Calculated properties

Cr2Os3O10 (space group No. 136); r2SCAN+U; density: 8.80 g/cm^3; D(EF): 0.20 per eV per atom
BeMnF4 (space group No. 121); r2SCAN+U; density: 3.72 g/cm^3
V6NiSn (space group Pm-3); r2SCAN; density: 7.24 g/cm^3; formation energy with respect to competing phases: 97 meV atom⁻¹; cohesive energy: 4.55 eV per atom; D(EF): 0.86 per eV per atom
rhombohedral Y2Co17; r2SCAN; density: 8.21 g/cm^3; formation energy with respect to competing phases: -5 meV atom⁻¹; cohesive energy: 4.73 eV per atom; D(EF): 0.89 per eV per atom [experimental value: Y2Co17 (phase not stated): density = 8.03 g/cm³]
CaBeSi (space group No. 187); r2SCAN; density: 2.24 g/cm^3; formation energy with respect to competing phases: 50 meV atom⁻¹; cohesive energy: 3.90 eV per atom; D(EF): 0.35 per eV per atom
ZnNi(CN)2 (space group No. 15); r2SCAN; density: 3.20 g/cm^3; cohesive energy: 4.98 eV per atom
MnRhAs (space group No. 129); r2SCAN; density: 8.37 g/cm^3; formation energy with respect to competing phases: 52 meV atom⁻¹; cohesive energy: 4.31 eV per atom; D(EF): 0.46 per eV per atom
Li2AuSb (space group F-43m); r2SCAN; density: 7.85 g/cm^3; cohesive energy: 2.86 eV per atom; D(EF): 0.05 per eV per atom
HI (space group No. 81); r2SCAN+rVV10; density: 3.74 g/cm^3; cohesive energy: 1.87 eV per atom [experimental value: HI (phase not stated): density = 3.58 g/cm³ (corrected to 0 K)]
Rb3NaSn (space group No. 166); r2SCAN; density: 2.22 g/cm^3; cohesive energy: 1.38 eV per atom; D(EF): 0.255 per eV per atom
KVMnH7 (space group No. 12); PBE; density: 2.90 g/cm^3; cohesive energy: 2.66 eV per atom; D(EF): 0.24 per eV per atom
Mn2PdGe (space group No. 123); r2SCAN; density: 8.10 g/cm^3; formation energy with respect to competing phases: 61 meV atom⁻¹; cohesive energy: 3.91 eV per atom; D(EF): 0.54 per eV per atom
SrCa3Br4F4 (space group P4mm); vdW-DF3-opt2; density: 4.17 g/cm^3; formation energy with respect to competing phases: 11 meV atom⁻¹
BaTiSe3 (space group No. 36); r2SCAN; density: 5.31 g/cm^3; formation energy with respect to competing phases: 3 meV atom⁻¹; cohesive energy: 4.62 eV per atom; D(EF): 0.04 per eV per atom
CsPt2IrSe6 (space group No. 162); r2SCAN+rVV10; density: 6.55 g/cm^3; formation energy with respect to competing phases: -4 meV atom⁻¹; cohesive energy: 4.29 eV per atom
HfZrPd2Al2 (space group No. 189); PBEsol; density: 8.617 g/cm^3; mean nearest-neighbour (NN) spacing: 2.664 Å; a-axis length: 7.152 Å; c: 7.001 Å; mean radius of the first coordination shell around the palladium site: 2.709 Å
K3WOHS4 (space group No. 31); r2SCAN+rVV10; density: 3.06 g/cm^3; formation energy with respect to competing phases: -24 meV atom⁻¹; cohesive energy: 4.18 eV per atom
SmRu2SiC (space group No. 63); PBE; density: 8.42 g/cm^3; formation energy with respect to competing phases: -79 meV atom⁻¹; D(EF): 0.50 per eV per atom
BiScNb2O8 (space group C2); r2SCAN; density: 6.50 g/cm^3; cohesive energy: 6.27 eV per atom
ScVRe (space group Imma), no spin; r2SCAN; density: 9.34 g/cm^3; cohesive energy: 5.63 eV per atom; D(EF): 1.37 per eV per atom
CsCl-type OsSi; r2SCAN; density: 14.33 g/cm^3; formation energy with respect to competing phases: 27 meV atom⁻¹; cohesive energy: 6.74 eV per atom; D(EF): 0.13 per eV per atom [experimental value: density = 13.98 g/cm³ (CsCl type)]
Li2CaSiO4 (space group No. 7); PBEsol; density: 2.62 g/cm^3
NaLiSO4 (space group I-4); r2SCAN; density: 2.52 g/cm^3; formation energy with respect to competing phases: 24 meV atom⁻¹; cohesive energy: 4.41 eV per atom [experimental value: NaLiSO4 (hexagonal, P31c): density = 2.54 g/cm³]
LiNiF4 (space group No. 35); r2SCAN+U; density: 3.82 g/cm^3
SrFeO2Cl (space group No. 63); r2SCAN+U; density: 4.44 g/cm^3
LaRu4Bi12 (space group No. 204); r2SCAN; density: 11.03 g/cm^3; formation energy with respect to competing phases: 58 meV atom⁻¹; cohesive energy: 3.42 eV per atom; D(EF): 0.58 per eV per atom
TaZn3 (space group No. 221); r2SCAN; density: 10.67 g/cm^3; formation energy with respect to competing phases: 14 meV atom⁻¹; cohesive energy: 3.20 eV per atom; D(EF): 0.29 per eV per atom
Ta3MoNi2 (space group Fmm2); r2SCAN; density: 13.89 g/cm^3; cohesive energy: 6.65 eV per atom; D(EF): 0.77 per eV per atom
SrO4 (space group No. 139); PBE; density: 3.18 g/cm^3; formation energy with respect to competing phases: 25 meV atom⁻¹; cohesive energy: 3.92 eV per atom; D(EF): 0.37 per eV per atom
BC8N (space group No. 160); PBE; density: 3.48 g/cm^3; formation energy with respect to competing phases: 212 meV atom⁻¹; cohesive energy: 7.48 eV per atom
CsSbN2 (space group No. 15); r2SCAN; density: 4.34 g/cm^3; formation energy with respect to competing phases: 615 meV atom⁻¹; cohesive energy: 2.90 eV per atom
Al2TiO5 (space group No. 8); r2SCAN; density: 3.85 g/cm^3; formation energy with respect to competing phases: 105 meV atom⁻¹; cohesive energy: 6.47 eV per atom [experimental value: Al2TiO5 (Cmcm): density = 3.7 g/cm³]